Within r²SCAN+U shifted to the HSE06 gap, MgCo₄O₈ (space group C2/m) is found to have a long-wavelength index of refraction of 2.49, a clamped-ion dielectric permittivity ε(∞) of 6.20, a 589 nm refractive index of 2.74, an optical birefringence (λ → ∞) of 0.450, an optical birefringence at 589 nm of 0.608 and a threshold energy for direct absorption of 1 per micrometer of 2.48 eV.
Within r²SCAN+rVV10 shifted to the HSE06 gap, C₁₈H₁₄N₂O₄S (space group P-1) is found to have a long-wavelength index of refraction of 1.83, a clamped-ion dielectric permittivity ε(∞) of 3.35, a 589 nm refractive index of 1.89, an optical birefringence (λ → ∞) of 0.499, an optical birefringence at 589 nm of 0.576 and a constringence of 18.
Within r²SCAN shifted to the HSE06 gap, CsGdBeF6 (space group P21/m) is found to have a long-wavelength index of refraction of 1.47, a clamped-ion dielectric permittivity ε(∞) of 2.15, a 589 nm refractive index of 1.47, an optical birefringence (λ → ∞) of 0.010, an optical birefringence at 589 nm of 0.011 and a constringence of 120.
Pb7Cl2F12 (space group P-6) was studied in r²SCAN shifted to the HSE06 gap, where its long-wavelength index of refraction equals 1.93, its clamped-ion dielectric permittivity ε(∞) equals 3.71, its 589 nm refractive index equals 1.97, its optical birefringence (λ → ∞) equals 0.028, its optical birefringence at 589 nm equals 0.031 and its constringence equals 32.
Within r²SCAN+rVV10 shifted to the HSE06 gap, K₃ErY₂Se₆ (space group C2/m) is found to have a long-wavelength index of refraction of 2.26, a clamped-ion dielectric permittivity ε(∞) of 5.12, a 589 nm refractive index of 2.40, an optical birefringence (λ → ∞) of 0.115, an optical birefringence at 589 nm of 0.157 and a constringence of 12.
C₁₅H₂₀N₂O (space group Cc) was studied in r²SCAN+rVV10 shifted to the HSE06 gap, where its long-wavelength index of refraction equals 1.72, its clamped-ion dielectric permittivity ε(∞) equals 2.98, its 589 nm refractive index equals 1.77, its optical birefringence (λ → ∞) equals 0.158, its optical birefringence at 589 nm equals 0.181 and its constringence equals 22.
Ga₇Se₁₀ (space group R32) was studied in r²SCAN+rVV10 shifted to the HSE06 gap, where its long-wavelength index of refraction equals 2.59, its clamped-ion dielectric permittivity ε(∞) equals 6.69, its 589 nm refractive index equals 2.78, its optical birefringence (λ → ∞) equals 0.020, its optical birefringence at 589 nm equals 0.042 and its threshold energy for direct absorption of 1 per micrometer equals 2.67 eV.
Fr₄RhO₅ (space group I4) was studied in r²SCAN shifted to the HSE06 gap, where its long-wavelength index of refraction equals 2.16, its clamped-ion dielectric permittivity ε(∞) equals 4.65, its 589 nm refractive index equals 2.77, its optical birefringence (λ → ∞) equals 0.276, its optical birefringence at 589 nm equals 0.807 and its threshold energy for direct absorption of 1 per micrometer equals 2.11 eV.
Within r²SCAN shifted to the HSE06 gap, PbCuF6 (space group P-1) is found to have a long-wavelength index of refraction of 1.72, a clamped-ion dielectric permittivity ε(∞) of 2.98, a 589 nm refractive index of 1.82, an optical birefringence (λ → ∞) of 0.236, an optical birefringence at 589 nm of 0.376 and a constringence of 6.2.
Within r²SCAN+U+rVV10 shifted to the HSE06 gap, Rb₃Mn₂Br₂Cl₅ (space group I4/mmm) is found to have a long-wavelength index of refraction of 1.73, a clamped-ion dielectric permittivity ε(∞) of 3.00, a 589 nm refractive index of 1.76, an optical birefringence (λ → ∞) of 0.010, an optical birefringence at 589 nm of 0.012 and a constringence of 37.
TlSrCrF₆ (space group Imma) was studied in r²SCAN+U shifted to the HSE06 gap, where its long-wavelength index of refraction equals 1.59, its clamped-ion dielectric permittivity ε(∞) equals 2.52, its 589 nm refractive index equals 1.60, its optical birefringence (λ → ∞) equals 0.028, its optical birefringence at 589 nm equals 0.029 and its constringence equals 52.
Within r²SCAN+rVV10 shifted to the HSE06 gap, RbHoGeS3 (space group P21/m) is found to have a long-wavelength index of refraction of 2.44, a clamped-ion dielectric permittivity ε(∞) of 5.98, a 589 nm refractive index of 2.72, an optical birefringence (λ → ∞) of 0.435, an optical birefringence at 589 nm of 0.851 and a threshold energy for direct absorption of 1 per micrometer of 1.87 eV.
Within r²SCAN+U shifted to the HSE06 gap, BaMgTiF7 (space group P21/c) is found to have a long-wavelength index of refraction of 1.52, a clamped-ion dielectric permittivity ε(∞) of 2.30, a 589 nm refractive index of 1.53, an optical birefringence (λ → ∞) of 0.022, an optical birefringence at 589 nm of 0.024 and a constringence of 81.
Fe₇(AsO₄)₆ (space group P-1) was studied in r²SCAN+U shifted to the HSE06 gap, where its long-wavelength index of refraction equals 1.95, its clamped-ion dielectric permittivity ε(∞) equals 3.82, its 589 nm refractive index equals 2.01, its optical birefringence (λ → ∞) equals 0.039, its optical birefringence at 589 nm equals 0.069 and its threshold energy for direct absorption of 1 per micrometer equals 2.57 eV.
TlPbVCl₆ (space group P312) was studied in r²SCAN+U+rVV10 shifted to the HSE06 gap, where its long-wavelength index of refraction equals 1.92, its clamped-ion dielectric permittivity ε(∞) equals 3.68, its 589 nm refractive index equals 2.00, its optical birefringence (λ → ∞) equals 0.080, its optical birefringence at 589 nm equals 0.125 and its threshold energy for direct absorption of 1 per micrometer equals 2.45 eV.
Within r²SCAN shifted to the HSE06 gap, AlH2P3O10 (space group P21/c) is found to have a long-wavelength index of refraction of 1.55, a clamped-ion dielectric permittivity ε(∞) of 2.40, a 589 nm refractive index of 1.56, an optical birefringence (λ → ∞) of 0.014, an optical birefringence at 589 nm of 0.014 and a constringence of 93.
Within r²SCAN shifted to the HSE06 gap, KLaZrO₄ (space group P-42₁m) is found to have a long-wavelength index of refraction of 1.90, a clamped-ion dielectric permittivity ε(∞) of 3.62, a 589 nm refractive index of 1.93, an optical birefringence (λ → ∞) of 0.063, an optical birefringence at 589 nm of 0.065 and a constringence of 41.
TlH₃Cl₆ (space group R3m) was studied in r²SCAN+rVV10 shifted to the HSE06 gap, where its long-wavelength index of refraction equals 1.70, its clamped-ion dielectric permittivity ε(∞) equals 2.88, its 589 nm refractive index equals 1.75, its optical birefringence (λ → ∞) equals 0.118, its optical birefringence at 589 nm equals 0.124 and its constringence equals 16.
C16H18CdN12O2S2 (space group P-1) was studied in r²SCAN+rVV10 shifted to the HSE06 gap, where its long-wavelength index of refraction equals 1.81, its clamped-ion dielectric permittivity ε(∞) equals 3.28, its 589 nm refractive index equals 1.86, its optical birefringence (λ → ∞) equals 0.240, its optical birefringence at 589 nm equals 0.268 and its constringence equals 21.
Rb₂NpO₄ (space group I4/mmm) was studied in r²SCAN shifted to the HSE06 gap, where its long-wavelength index of refraction equals 1.89, its clamped-ion dielectric permittivity ε(∞) equals 3.59, its 589 nm refractive index equals 1.94, its optical birefringence (λ → ∞) equals 0.001, its optical birefringence at 589 nm equals 0.026 and its constringence equals 24.
Within r²SCAN shifted to the HSE06 gap, NaCaDyF₆ (space group P3) is found to have a long-wavelength index of refraction of 1.50, a clamped-ion dielectric permittivity ε(∞) of 2.25, a 589 nm refractive index of 1.51, an optical birefringence (λ → ∞) of 0.010, an optical birefringence at 589 nm of 0.010 and a constringence of 100.
C12H32Cl2MgN4O6 (space group P-1) was studied in r²SCAN+rVV10 shifted to the HSE06 gap, where its long-wavelength index of refraction equals 1.58, its clamped-ion dielectric permittivity ε(∞) equals 2.50, its 589 nm refractive index equals 1.60, its optical birefringence (λ → ∞) equals 0.112, its optical birefringence at 589 nm equals 0.121 and its constringence equals 48.
NaTlRuCl₆ (space group C2) was studied in r²SCAN+rVV10 shifted to the HSE06 gap, where its long-wavelength index of refraction equals 2.14, its clamped-ion dielectric permittivity ε(∞) equals 4.58, its 589 nm refractive index equals 2.31, its optical birefringence (λ → ∞) equals 0.096, its optical birefringence at 589 nm equals 0.257 and its threshold energy for direct absorption of 1 per micrometer equals 1.64 eV.
Na₂Fe(CO₃)(PO₄) (space group P2₁/m) was studied in r²SCAN+U shifted to the HSE06 gap, where its long-wavelength index of refraction equals 1.64, its clamped-ion dielectric permittivity ε(∞) equals 2.70, its 589 nm refractive index equals 1.68, its optical birefringence (λ → ∞) equals 0.119, its optical birefringence at 589 nm equals 0.135 and its constringence equals 25.
BaS2 (space group I4/mcm) was studied in r²SCAN+rVV10 shifted to the HSE06 gap, where its long-wavelength index of refraction equals 2.23, its clamped-ion dielectric permittivity ε(∞) equals 4.97, its 589 nm refractive index equals 2.34, its optical birefringence (λ → ∞) equals 0.175, its optical birefringence at 589 nm equals 0.197 and its threshold energy for direct absorption of 1 per micrometer equals 2.91 eV.
KNiPS₄ (space group P4₂/mnm) was studied in r²SCAN+rVV10 shifted to the HSE06 gap, where its long-wavelength index of refraction equals 2.02, its clamped-ion dielectric permittivity ε(∞) equals 4.06, its 589 nm refractive index equals 2.09, its optical birefringence (λ → ∞) equals 0.169, its optical birefringence at 589 nm equals 0.201 and its constringence equals 17.
Within r²SCAN shifted to the HSE06 gap, δ-ZnAu2(CN)4 (space group C2/c) is found to have a long-wavelength index of refraction of 1.89, a clamped-ion dielectric permittivity ε(∞) of 3.56, a 589 nm refractive index of 1.96, an optical birefringence (λ → ∞) of 0.159, an optical birefringence at 589 nm of 0.144 and a constringence of 16.
AuCr3O8 (space group C2/m) was studied in r²SCAN+U shifted to the HSE06 gap, where its long-wavelength index of refraction equals 2.41, its clamped-ion dielectric permittivity ε(∞) equals 5.80, its 589 nm refractive index equals 2.82, its optical birefringence (λ → ∞) equals 0.389, its optical birefringence at 589 nm equals 0.753 and its threshold energy for direct absorption of 1 per micrometer equals 2.28 eV.
Within r²SCAN+rVV10 shifted to the HSE06 gap, C₁₀H₆Br₂ (space group Pnma) is found to have a long-wavelength index of refraction of 2.05, a clamped-ion dielectric permittivity ε(∞) of 4.19, a 589 nm refractive index of 2.28, an optical birefringence (λ → ∞) of 0.547, an optical birefringence at 589 nm of 0.765 and a threshold energy for direct absorption of 1 per micrometer of 2.27 eV.
Within r²SCAN shifted to the HSE06 gap, RbLaCr₂O₈ (space group P4/nnc) is found to have a long-wavelength index of refraction of 2.05, a clamped-ion dielectric permittivity ε(∞) of 4.21, a 589 nm refractive index of 2.14, an optical birefringence (λ → ∞) of 0.000, an optical birefringence at 589 nm of 0.003 and a constringence of 17.
magnetoplumbite-type strontium hexagallate was studied in r²SCAN shifted to the HSE06 gap, where its long-wavelength index of refraction equals 1.89, its clamped-ion dielectric permittivity ε(∞) equals 3.57, its 589 nm refractive index equals 1.92, its optical birefringence (λ → ∞) equals 0.013, its optical birefringence at 589 nm equals 0.011 and its constringence equals 44.
Within r²SCAN+rVV10 shifted to the HSE06 gap, Cs2Cu2TiS4 (space group P42/mcm) is found to have a long-wavelength index of refraction of 2.30, a clamped-ion dielectric permittivity ε(∞) of 5.27, a 589 nm refractive index of 2.45, an optical birefringence (λ → ∞) of 0.180, an optical birefringence at 589 nm of 0.242 and a threshold energy for direct absorption of 1 per micrometer of 3.02 eV.